Simulation summary

compound & symmetry & theory & molar heat capacity at constant volume at 50 K [J/(mol K)] & molar heat capacity at constant volume at 100 K [J/(mol K)] & molar heat capacity at constant volume at 200 K [J/(mol K)] & molar heat capacity at constant volume at 298 K [J/(mol K)] & molar heat capacity at constant volume at 600 K [J/(mol K)] & molar heat capacity at constant volume at 1000 K [J/(mol K)] & expt. \\
\hline
Sr2ZnScO5 & Cmc21 & r2SCAN & 33.3 & 90.9 & 162.9 & 191.7 & 215.1 & 221.4 & - \\
NiGeSbO6 & P-31c & r2SCAN+U & 18.9 & 59.4 & 126.9 & 165.6 & 206.1 & 217.8 & - \\
NaSCN & Pnma & r2SCAN & 24.8 & 48.8 & 68.0 & 77.2 & 88.0 & 93.6 & - \\
LiNbO3-type ZnSnO3 & - & r2SCAN & 14.5 & 40.5 & 77.5 & 96.5 & 116.0 & 121.5 & - \\
VSb3(PO4)6 & P1 & r2SCAN+U & 71 & 204 & 411 & 537 & 724 & 796 & - \\
Sr3AlAs3 & Cmce & r2SCAN+rVV10 & 67.2 & 122.5 & 156.1 & 165.9 & 172.2 & 173.6 & - \\
Ti6C5 & C2/m & r2SCAN & 7 & 47 & 138 & 191 & 249 & 265 & - \\
MgCd3O4 & Cmmm & r2SCAN & 33.6 & 87.2 & 148.8 & 172.8 & 192.0 & 196.8 & - \\
o'-P2O5 & - & r2SCAN+rVV10 & 11.9 & 37.1 & 77.0 & 102.9 & 144.2 & 161.7 & P4O10 (hexagonal, R3c): heat capacity 211.71 J/(mol K) (298.15 K) \\
YFe4Al8 & I4/mmm & r2SCAN & 31 & 133 & 248 & 286 & 315 & 321 & - \\
CoRhF6 & P-1 & r2SCAN+U & 27.2 & 74.4 & 135.2 & 163.2 & 188.8 & 195.2 & - \\
Rb2NaVOF5 & I4mm & r2SCAN+U & 58 & 125 & 190 & 216 & 239 & 245 & - \\
Cu3MoS4 & P-43m & r2SCAN & 54.4 & 111.2 & 164.0 & 181.6 & 194.4 & 197.6 & - \\
LaB2O4F & Pbca & r2SCAN & 24.8 & 60.0 & 101.6 & 126.4 & 166.4 & 184.8 & - \\
Sr3SiO5 & P4/ncc & r2SCAN & 38.7 & 92.7 & 148.5 & 175.5 & 207.0 & 217.8 & - \\
Li(O2)4 & P2/m & r2SCAN+rVV10 & 46.8 & 109.8 & 161.1 & 178.2 & 201.6 & 213.3 & - \\